First-principles data

| Crystal | Symmetry | Method | Volume of the unit cell (hexagonal axes) [Å³] | Number of atoms in the cell |
|---|---|---|---|---|
| W3Fe | #166 | r2SCAN | 179.3 | 12 |